First-principles data

We ran r²SCAN on tetragonal K2Na4Be2O5 (#136) and found that its ε_∞ is 2.63, its vibrational part of the static dielectric constant is 4.10, its optical index n is 1.62, its optical anisotropy Δn is 0.003, its sub-gap reflectivity R is 0.056 and its α_e is 14.7 Å³ per formula unit.